Q: What does r²SCAN+rVV10 give for the cadmium(10-10)–platinum diselenide monolayer interface?
A: The change in vacuum level upon adsorption of the 2D material is 0.612 eV.

Q: What does r²SCAN+rVV10 give for the zinc(10-10)–α-In2Se3 monolayer (tetrahedral indium down) interface?
A: The change in vacuum level upon adsorption of the 2D material is 1.27 eV.